[r²SCAN] Mg2O7V2 (C2/c, monoclinic), at T = 600 K: third-order force as a percentage of the second-order force for classical thermal displacements = 21, 100 × τ_4ph⁻¹/τ_total⁻¹ for heat-carrying modes = 36, off-diagonal contribution to lattice thermal conductivity in percent = 45
[r2SCAN+rVV10] Ga2SeS2 (I41md), at 600 K: third-order force as a percentage of the second-order force for classical thermal displacements = 25, 100 × τ_4ph⁻¹/τ_total⁻¹ for heat-carrying modes = 30, off-diagonal contribution to lattice thermal conductivity in percent = 8
[r2SCAN+U] SrNiPuO6 (C2/c), at 300 K: third-order force as a percentage of the second-order force for classical thermal displacements = 15, 100 × τ_4ph⁻¹/τ_total⁻¹ for heat-carrying modes = 5, off-diagonal contribution to lattice thermal conductivity in percent = 5
[r²SCAN] La4SiO8 (Pnma), at 300 K: third-order force as a percentage of the second-order force for classical thermal displacements = 15, 100 × τ_4ph⁻¹/τ_total⁻¹ for heat-carrying modes = 8, off-diagonal contribution to lattice thermal conductivity in percent = 22
[r²SCAN] BiCa2GaO6 (P21/c, monoclinic), at T = 300 K: third-order force as a percentage of the second-order force for classical thermal displacements = 17, 100 × τ_4ph⁻¹/τ_total⁻¹ for heat-carrying modes = 10, off-diagonal contribution to lattice thermal conductivity in percent = 14
[r2SCAN+U] CrGaO6W (P42nm, tetragonal), at T = 600 K: third-order force as a percentage of the second-order force for classical thermal displacements = 19, 100 × τ_4ph⁻¹/τ_total⁻¹ for heat-carrying modes = 8, off-diagonal contribution to lattice thermal conductivity in percent = 15
[r2SCAN+rVV10] AuF2 (Immm, orthorhombic), at T = 300 K: third-order force as a percentage of the second-order force for classical thermal displacements = 24, 100 × τ_4ph⁻¹/τ_total⁻¹ for heat-carrying modes = 16, off-diagonal contribution to lattice thermal conductivity in percent = 2
[r2SCAN+U] CoO6Sc2Ti (R3, rhombohedral), at T = 600 K: third-order force as a percentage of the second-order force for classical thermal displacements = 21, 100 × τ_4ph⁻¹/τ_total⁻¹ for heat-carrying modes = 11, off-diagonal contribution to lattice thermal conductivity in percent = 20
[r²SCAN] ZnAl10O16 (R3m), at 600 K: third-order force as a percentage of the second-order force for classical thermal displacements = 16, 100 × τ_4ph⁻¹/τ_total⁻¹ for heat-carrying modes = 5, off-diagonal contribution to lattice thermal conductivity in percent = 16
[r²SCAN] CaAl2S4 (Pnma), at 300 K: third-order force as a percentage of the second-order force for classical thermal displacements = 17, 100 × τ_4ph⁻¹/τ_total⁻¹ for heat-carrying modes = 5, off-diagonal contribution to lattice thermal conductivity in percent = 10
[r2SCAN+U] Bi2GeNiO6 (R3, rhombohedral), at T = 300 K: third-order force as a percentage of the second-order force for classical thermal displacements = 15, 100 × τ_4ph⁻¹/τ_total⁻¹ for heat-carrying modes = 7, off-diagonal contribution to lattice thermal conductivity in percent = 12
[r²SCAN] Na2O3Pd (C2/m, monoclinic), at T = 300 K: third-order force as a percentage of the second-order force for classical thermal displacements = 16, 100 × τ_4ph⁻¹/τ_total⁻¹ for heat-carrying modes = 15, off-diagonal contribution to lattice thermal conductivity in percent = 3
[r²SCAN] Lu2O7Si2 (P43212, tetragonal), at T = 600 K: third-order force as a percentage of the second-order force for classical thermal displacements = 19, 100 × τ_4ph⁻¹/τ_total⁻¹ for heat-carrying modes = 8, off-diagonal contribution to lattice thermal conductivity in percent = 16
[r²SCAN] P2O5 (Fdd2), at 600 K: third-order force as a percentage of the second-order force for classical thermal displacements = 19
[r²SCAN] Mg2GeS4 (Pnma), at 300 K: third-order force as a percentage of the second-order force for classical thermal displacements = 17, 100 × τ_4ph⁻¹/τ_total⁻¹ for heat-carrying modes = 5, off-diagonal contribution to lattice thermal conductivity in percent = 9
[r2SCAN+U] perovskite CoF3K, at T = 300 K: third-order force as a percentage of the second-order force for classical thermal displacements = 24, 100 × τ_4ph⁻¹/τ_total⁻¹ for heat-carrying modes = 29, off-diagonal contribution to lattice thermal conductivity in percent = 13
[r²SCAN] GdO8V2Y (I-4m2, tetragonal), at T = 300 K: third-order force as a percentage of the second-order force for classical thermal displacements = 14, 100 × τ_4ph⁻¹/τ_total⁻¹ for heat-carrying modes = 7, off-diagonal contribution to lattice thermal conductivity in percent = 5
[r²SCAN] N5NbSr5 (Pbcm, orthorhombic), at T = 600 K: third-order force as a percentage of the second-order force for classical thermal displacements = 21, 100 × τ_4ph⁻¹/τ_total⁻¹ for heat-carrying modes = 10, off-diagonal contribution to lattice thermal conductivity in percent = 35
[r²SCAN] F7SrTa (P21/m, monoclinic), at T = 300 K: third-order force as a percentage of the second-order force for classical thermal displacements = 16, 100 × τ_4ph⁻¹/τ_total⁻¹ for heat-carrying modes = 22, off-diagonal contribution to lattice thermal conductivity in percent = 30
[r2SCAN+rVV10] In3Se3Te (R-3, rhombohedral), at T = 300 K: third-order force as a percentage of the second-order force for classical thermal displacements = 21, 100 × τ_4ph⁻¹/τ_total⁻¹ for heat-carrying modes = 9, off-diagonal contribution to lattice thermal conductivity in percent = 9
[r²SCAN] Al2MgO4 (P3m1, trigonal), at T = 300 K: third-order force as a percentage of the second-order force for classical thermal displacements = 12, 100 × τ_4ph⁻¹/τ_total⁻¹ for heat-carrying modes = 2
[r2SCAN+U] RbCrV2O7 (P2/c), at 600 K: third-order force as a percentage of the second-order force for classical thermal displacements = 20, 100 × τ_4ph⁻¹/τ_total⁻¹ for heat-carrying modes = 16, off-diagonal contribution to lattice thermal conductivity in percent = 23
[r2SCAN+rVV10] AgScTe2 (P-421m), at 300 K: third-order force as a percentage of the second-order force for classical thermal displacements = 23, 100 × τ_4ph⁻¹/τ_total⁻¹ for heat-carrying modes = 13, off-diagonal contribution to lattice thermal conductivity in percent = 11
[r2SCAN+rVV10] SrCaMgP2 (Cmc21), at 300 K: third-order force as a percentage of the second-order force for classical thermal displacements = 17, 100 × τ_4ph⁻¹/τ_total⁻¹ for heat-carrying modes = 5, off-diagonal contribution to lattice thermal conductivity in percent = 4